Computed values

Y₃CuAl₃Sn₂ [P6̄2m]
functional: r²SCAN
volume: 21.8 Å³ per atom

(NH₄)₃NaSn₄F₁₂ [P1]
functional: r²SCAN
calculated band gap: 4.08 eV

YNiGa [Pnma]
functional: r²SCAN
width of hyperbolic range: 0.00 eV
mean interband ε2 from 800 to 2500 nm: 39

Li2ZnH4 [Pnma]
functional: r²SCAN
mean electron mass: 0.45 electron masses

LaY₂Co₉ [R3̄m]
functional: r²SCAN
mean Bader basin volume (La): 19.6 Å³
mean Bader basin volume (Y): 14.6 Å³
mean Bader basin volume (Co): 14.7 Å³

CaYPdGa [F4̄3m]
functional: r²SCAN
mean Bader charge (Ca): 1.32 e
mean Bader charge (Y): 1.59 e
mean Bader charge (Pd): -1.59 e
mean Bader charge (Ga): -1.32 e

NbRhPt4 [Cmmm]
functional: r²SCAN
field gradient Vzz (Nb): -2.41 ×10²¹ V/m²
field gradient's asymmetry (Nb): 0.43
quadrupole coupling size (Nb): 18.7 MHz
highest NQR line (Nb): 3.07 MHz
field gradient Vzz (Rh): -5.37 ×10²¹ V/m²
field gradient's asymmetry (Rh): 0.09

CaC4Se4 [I41/amd]
functional: BEEF-vdW
lowest optical phonon at the zone centre (negative if imaginary): -37.29 cm⁻¹

P63/mmc Cr2AlC(0001) on Pm-3m ScRh3(111)
functional: r2SCAN+rVV10
work of separation: 5.35 J/m²
shortest distance across: 2.56 Å
contact potential: 0.472 eV

Ca₈CuGa₂ [C2/m]
functional: r²SCAN
reflectance (450 nm): 55 %
reflectance (550 nm): 53 %
reflectance (633 nm): 55 %
reflectance (650 nm): 56 %

NaInCl₂ [R3̄m]
functional: r2SCAN+rVV10
energy of formation: -1.52 eV per atom

Mg2HgZnS4 [I-42m], (001) surface, ending in half a plane of HgZn over 2 S
functional: r²SCAN
mean surface energy: 0.65 J/m²
filled surface states above valence top: 0.34 eV
mean tensile surface stress averaged over directions: -0.1 N/m

TiIn [Pnma]
functional: r²SCAN
mean Bader charge (Ti): 0.87 e
mean Bader charge (In): -0.87 e

ZrPt₂S₂Se₄ [P3m1]
functional: r2SCAN+D3(BJ)+SOC
volume: 21.6 Å³ per atom

La₅RuTe₄ [I4/m]
functional: r2SCAN+rVV10
volume: 32.9 Å³ per atom

NbSb [Cmcm]
functional: r²SCAN
electrons per atom (filled shells, Nb 4d): 4.5
band centre from the Fermi level (filled shells, Nb 4d): -2.57 eV
electrons per atom (filled shells, Sb 5s): 1.5
band centre from the Fermi level (filled shells, Sb 5s): -10.44 eV
electrons per atom (filled shells, Sb 5p): 3.3
band centre from the Fermi level (filled shells, Sb 5p): -4.09 eV

Mg₃In₂Se₆ [R3], electron carriers
functional: r2SCAN + SOC
Seebeck coefficient at 300 K (doping 1e+18 per cm³): -293 μV/K
Seebeck coefficient at 300 K (doping 1e+19 per cm³): -121 μV/K
Seebeck coefficient at 300 K (doping 1e+20 per cm³): -33 μV/K

BaNi2F6 [P-31m]
functional: Boltzmann equation in the hybrid HSE06
share of the lattice thermal conductivity that is tunnelling between modes at 300 K by the Boltzmann equation in HSE06: 7.27 %
mean width of the phonons, as a share of their frequency, at 300 K by the Boltzmann equation in HSE06: 2.78 %

Ba₄RhSbO₈ [Cmmm], N-on-O substitution, 8o position, fractional coordinates 0.25, 0, 0.26
functional: HSE
transition level above valence band (+1/0): 0.66 eV
transition level below conduction band (+1/0): 1.18 eV
transition level above valence band (0/-1): 1.40 eV
transition level below conduction band (0/-1): 0.44 eV

Sc₂AlTi₂N₃ [P6₃/mmc]
functional: r²SCAN
energy of formation: -1.69 eV per atom

CsS3 [P-1], electrons
functional: HSE06 + SOC
Seebeck coefficient at 600 K (doping 1e+18 per cm³): -656 μV/K
Seebeck coefficient at 600 K (doping 1e+19 per cm³): -458 μV/K
Seebeck coefficient at 600 K (doping 1e+20 per cm³): -261 μV/K
Seebeck coefficient at 600 K (doping 1e+21 per cm³): -86 μV/K

PaIr₃(110) on a Cu₂GeSe₃(010) substrate
functional: r2SCAN+rVV10
shortest distance across: 2.39 Å
interface dipole: -0.195 eV

LiSrP [P6₃/mmc], lattice parameters set to LiSrAs values
functional: HSE
calculated smallest direct gap: 2.147 eV
median energy of the optical transitions: 4.639 eV

K3BaCe2O6 [C2/m]
functional: r2SCAN+U
mean Bader charge (K): 0.81 e
mean Bader charge (Ba): 1.49 e
mean Bader charge (Ce): 2.19 e
mean Bader charge (O): -1.39 e